Crystal	Space group	Functional	Result
Ba2ZrTiS6	P21/c	r²SCAN+rVV10	cell volume V 936.0 Å³; number of formula units Z 4
BiMg2VO6	Cmcm	r2SCAN meta-GGA	cell volume V (Z = 4) 530.4 Å³
LaCuTeS	P21/c	r²SCAN+rVV10	cell volume V 373.6 Å³; number of formula units Z 4
TlAgS	P-6m2	GGA-PBEsol	cell volume V (Z = 1) 69.49 Å³
NaZn2InTe4	I-42m	r²SCAN+rVV10	cell volume V (Z = 2) 518.1 Å³; volume per atom 32.38 Å³
ZrNb2Mo	P4/mmm	r²SCAN+SOC	cell volume V (Z = 1) 74.14 Å³; volume per atom 18.53 Å³
AgRh	P4/mmm	GGA-PBEsol	cell volume V 30.20 Å³; number of formula units Z 1; volume per atom 15.10 Å³
TaWMoAs3	Amm2	r2SCAN meta-GGA	cell volume V 199.3 Å³; number of formula units Z 2; volume per atom 16.61 Å³
Ta2Si3C5	P3m1	GGA-PBEsol	cell volume V 118.0 Å³; number of atoms in the cell 10; volume per atom 11.80 Å³
MgHfZr	P-3m1	r2SCAN meta-GGA	cell volume V (Z = 2) 137.8 Å³
LaWN3	Pm	rev-vdW-DF2	cell volume V (Z = 1) 64.70 Å³; volume per atom 12.94 Å³
LiPaF6	R-3	r2SCAN meta-GGA	cell volume V (hexagonal axes) 339.1 Å³; number of atoms in the cell 24